First-principles data

TiRu3B2 in P63/mcm was studied in r2SCAN (remark: the magnetic order is undecided), where its maximum local magnetic moment equals 0.28 Bohr magnetons, its volume magnetization μ_0M equals 0.03 T, its magnitude of the spin polarization at the Fermi level equals 8 % and its energy by which FM order is favored over the best competing order equals 2 meV per magnetic atom.